Simulation summary

Calculations on C₁₁H₁₇NO₃ [#1] with r2SCAN+rVV10 yield a bulk modulus of 11 GPa.

Calculations on a sheet of LiZnCl3 [Cmc21] (2 layers) with r2SCAN+D3(BJ) yield a cleavage energy of 0.21 J/m².

Calculations on CsIrTe2 [R3m] with r2SCAN+rVV10 yield an energy of formation of -0.63 eV per atom.

With the Boltzmann equation for a metal (r2SCAN, scaled by Ziman's formula, with PBEsol's spin-orbit correction), we obtain for HfTi2N [C2/m] (spin-orbit: if heavy) a phonon-limited resistivity at 77 K by Ziman's formula in r2SCAN, with any correction for spin-orbit coupling of 7.57 μΩ cm.

Calculations on LaRh3Cu2 [P6/mmm] with r2SCAN yield a field gradient Vzz (Cu) of -4.05 ×10²¹ V/m², a field gradient's asymmetry (Cu) of 0.00, a quadrupole coupling size (Cu) of 21.6 MHz and a highest NQR line (Cu) of 10.8 MHz.

With r2SCAN+SOC, we obtain for La₈Ag₂Al (110) [#12] (14.8 Å slab) a surface energy of 0.90 J/m².

With r2SCAN+rVV10 shifted to the HSE06 gap, we obtain for ZrGeTe3Se [Cmc21] a calculated onset above band gap of 0.41 eV, an onset of direct absorption at 10 per μm of 2.02 eV, a direct absorption at 589 nm of 12 per μm and an efficiency of an ideal solar cell 0.5 μm thick by direct absorption of 21.3 %.

Calculations on BaSrMgP₂ [#36] with r2SCAN+rVV10 yield an energy above hull of 0.0 meV/atom, a cohesive energy of 3.86 eV/atom and a density of 3.66 g/cm³.

Calculations on Ti2Co3Al [Cmmm] with PET-OMat-S (machine-learned potential) (remark: without LO-TO splitting) yield a top optical phonon of 334 cm⁻¹.

Calculations on MgGeWO6 [P-31c] with r2SCAN yield a shear modulus of 72.5 GPa, a Young's modulus of 186 GPa, a Poisson ratio of 0.28, a density of 6.47 g/cm³, a hydrostatic bulk modulus of 130 GPa and a universal anisotropy index of 0.55.

Calculations on Ca₂Cr(PO₄)₂·2H₂O [#2] with r2SCAN + spin-orbit coupling yield an orbital moments (spins along [0.42 1 0.45], Cr) of -0.033 μB.

Calculations on Ti₅SnSi₂ [#140] with PBEsol yield an energy of formation of -0.68 eV per atom.